Simulation summary

At the SevenNet-l3i5 (machine-learned potential) level, Pd2B (#140) shows a cell volume of 143.1 Å³, a number of atoms in the cell of 12 and a volume per atom of 11.93 Å³.